DFT results

## Li7Cu4Si4 in No. 215
r2SCAN, from the optical spectrum results
plasma frequency of the Drude term: 6.23 eV

## Hf3Cd2B4 in No. 164
r2SCAN+rVV10, from the optical spectrum results
plasma frequency of the Drude term: 3.59 eV

## KMo6S8 in No. 148, wavelength: 633, thickness: 10
r2SCAN, from the optical spectrum results
plasma frequency of the Drude term: 1.43 eV

## Mg3Hg in P63/mmc
r2SCAN, from the optical spectrum results
plasma frequency of the Drude term: 6.36 eV

## YNi2Zn in No. 225
r2SCAN, from the optical spectrum results
plasma frequency of the Drude term: 6.05 eV

## VCoB in No. 62
r2SCAN, from the optical spectrum results
plasma frequency of the Drude term: 3.29 eV

## Hg2AuSbF6 in No. 146
r2SCAN+rVV10, from the optical spectrum results
plasma frequency of the Drude term: 5.36 eV

## Na2BaPt in No. 63
r2SCAN, from the optical spectrum results
plasma frequency of the Drude term: 3.27 eV

## ScSiH in No. 63
r2SCAN+rVV10, from the optical spectrum results
plasma frequency of the Drude term: 3.56 eV

## Ba3Ca2Au2Te2 in No. 166, wavelength: 633, thickness: 10
PBEsol, from the optical spectrum results
plasma frequency of the Drude term: 1.46 eV

## Li2RhBi in F-43m, wavelength: 633, thickness: 10
PBEsol, from the optical spectrum results
plasma frequency of the Drude term: 5.99 eV

## CaRu2Ge2 in No. 139
r2SCAN, from the optical spectrum results
plasma frequency of the Drude term: 2.99 eV

## SrCd4 in No. 139, wavelength: 300, thickness: 10
PBEsol, from the optical spectrum results
plasma frequency of the Drude term: 6.35 eV

## K2MoAs2 in No. 148
r2SCAN, from the optical spectrum results
plasma frequency of the Drude term: 1.88 eV

## PdCuAl4 in No. 123
r2SCAN, from the optical spectrum results
plasma frequency of the Drude term: 7.70 eV

## Rb5Sb4 in C2/m
r2SCAN+rVV10, from the optical spectrum results
plasma frequency of the Drude term: 1.08 eV

## MgPtGa in No. 216, wavelength: 633, thickness: 10
PBEsol, from the optical spectrum results
plasma frequency of the Drude term: 7.21 eV

## C49 ZrSi2, wavelength: 633, thickness: 10
PBEsol, from the optical spectrum results
plasma frequency of the Drude term: 3.59 eV

## Rh2Th3B2N3 in I4/mmm
r2SCAN, from the optical spectrum results
plasma frequency of the Drude term: 4.54 eV

## ZrGa3SiTe in No. 129
r2SCAN, from the optical spectrum results
plasma frequency of the Drude term: 6.02 eV

## TaSi2 in No. 139
r2SCAN, from the optical spectrum results
plasma frequency of the Drude term: 5.85 eV
measured: TaSi2 (P6222): plasma energy 3.45 eV (optical)

## Rb6SeI in No. 38, wavelength: 633, thickness: 10
r2SCAN, from the optical spectrum results
plasma frequency of the Drude term: 1.96 eV

## Hf3TcCl2 in No. 99
r2SCAN, from the optical spectrum results
plasma frequency of the Drude term: 2.57 eV

## Sr2Pd6B in No. 225
r2SCAN, from the optical spectrum results
plasma frequency of the Drude term: 3.99 eV